Calculated properties

According to DFT-HSE06, Hg2CrTa2S6 (space group No. 12) has a computed band gap of 0.00 eV.

According to DFT-HSE06, C12H20N2O2 (space group No. 2) has a computed band gap of 2.99 eV.